Computed values

Pd3Cu2Ga4 (space group C2/m) by r2SCAN => Pd 4d contribution to N(EF) in states per eV per Pd atom 0.19, Cu 3d contribution to N(EF) in states per eV per Cu atom 0.11, Ga 4s contribution to N(EF) in states per eV per Ga atom 0.091, Ga 4p contribution to N(EF) in states per eV per Ga atom 0.32
Sr7Os4O19 (space group C2/m) by HSE06 => calculated band-gap energy 0.42 eV
verneite (Na2Ca3Al2F14) by r2SCAN => average self-force constant of Na 52 N/m, average self-force constant of Ca 145 N/m, average self-force constant of Al 411 N/m, average self-force constant of F 130 N/m
Fm-3m Pd(100) on I-4 Cu2ZnGeTe4(001) by r2SCAN+rVV10 => minimum atom–atom distance between film and substrate 2.41 angstrom, interface dipole -0.21 eV
NiCu2Si (space group I-4m2), neutral nickel vacancy, simulation box of 32 atoms by r2SCAN+rVV10 => DOS within ~0.4 eV of EF 0.385 states/eV per atom
LaSc2Ga3 (space group P4/mmm), -1.6% (001) biaxial strain by rev-vdW-DF2 => atomic volume 20.6 Å^3/atom
In2Ga3 (space group Fdd2) by r2SCAN => absorptive part of the interband relative permittivity at 0.5 eV 258, absorptive part of the interband relative permittivity at 0.75 eV 133, absorptive part of the interband relative permittivity at 1 eV 102, absorptive part of the interband relative permittivity at 1.25 eV 68, absorptive part of the interband relative permittivity at 1.5 eV 49, absorptive part of the interband relative permittivity at 2 eV 26
MoTe2 (space group P-6m2), rhenium-for-molybdenum substitution, Wyckoff site 2h, x = 1/3, y = 2/3, z = 0.32, optimal growth conditions for forming this defect by r2SCAN+rVV10 with HSE06 band edges => midgap formation energy 0.88 eV
ZnO, complex formed by a zinc vacancy and a lithium-for-zinc substitution by HSE06 => M_tot (q = -1) 2 Bohr magnetons, M_tot (q = -2) 1 Bohr magnetons, M_tot (q = -3) 0 Bohr magnetons
Na4CeY3S8 (space group R-3m) by HSE06 => calculated band-gap energy 2.79 eV
CaAu2Al (space group R-3m) by r2SCAN => heat of formation -0.68 eV per atom
Ba2SrMg2In2 (space group R-3m) by r2SCAN => Ba 5p PDOS per atom integrated over occupied states 6.0, centre of gravity of the occupied Ba 5p states with respect to the Fermi energy -14.49 eV, In 5s PDOS per atom integrated over occupied states 1.6, centre of gravity of the occupied In 5s states with respect to the Fermi energy -5.30 eV, In 5p PDOS per atom integrated over occupied states 3.8, centre of gravity of the occupied In 5p states with respect to the Fermi energy -1.28 eV
MnFe (space group C2/m) by r2SCAN => mean Mn Bader volume 12.7 Å3, mean Fe Bader volume 13.5 Å3
K2SrPaSe4 (space group P2/m) by HSE06 => calculated band-gap energy 2.29 eV
AlMo5 (space group Cmmm) by HSE06 => atomic volume 15.3 Å^3/atom
PtGeTe (space group P213) by HSE06 => calculated smallest direct gap 0.82 eV
NaGaSi2O6 (space group C2/c) by r2SCAN => mean Na Bader volume 7.8 Å3, mean Ga Bader volume 6.9 Å3, mean Si Bader volume 2.7 Å3, mean O Bader volume 14.1 Å3
C13H9NSe (space group P212121) by HSE06+D3(BJ) => calculated minimum vertical band gap 3.268 eV
amorphous Si33Ge32S35 by r2SCAN with HSE06's shift (remark: a learned potential made the glass; this method failed a lab check: Tauc gap, between like materials) => calculated E_Tauc 1.113 eV
ScZr2Al (space group P4/mmm) by r2SCAN => bulk modulus 89 GPa
TiFe2Pt8 (space group C2/m) by r2SCAN => shear elastic modulus 81.6 GPa, tensile modulus 220 GPa, lateral contraction ratio ν 0.35, mass density 17.5 g cm⁻³, bulk modulus B 236 GPa, A^U 0.69
ThV2Al20 (space group Fd-3m) by r2SCAN => Th 6d contribution to N(EF) in states per eV per Th atom 0.40, Th 5f contribution to N(EF) in states per eV per Th atom 0.48, V 3d contribution to N(EF) in states per eV per V atom 0.86, Al 3p contribution to N(EF) in states per eV per Al atom 0.17
Ca2Ag4Ga3Al (space group P-4m2) by r2SCAN => absorptive part of the interband relative permittivity at 3 eV 4.7, absorptive part of the interband relative permittivity at 5 eV 4.7
Rb4YNp3S8 (space group R-3m) by r2SCAN+rVV10 => principal EFG component Vzz at the Y site 2.00 ×10²¹ V/m², electric field gradient asymmetry η at the yttrium nucleus 0.00